First-principles data

compound; functional; result
T′-type La326; vdW-DF3-opt2; "unit-cell volume (Z = 2) 300.8 Å³; volume per atom 13.67 Å³"
rocksalt strontium polonide; r2SCAN+rVV10; "unit-cell volume 316.0 Å³; number of atoms in the cell 8"